- Mg4IrBi [C2/c]: r2SCAN plasma energy ħω_p 2.46 eV, √⟨v_F²⟩ 3.84 ×10⁵ m/s, ρλ 33.5 ×10⁻¹⁶ Ω m², minimum plasma energy ħω_p 1.94 eV, highest plasma frequency ωp in any direction 2.87 eV, ρ × λ (best axis) 26.0 ×10⁻¹⁶ Ω m²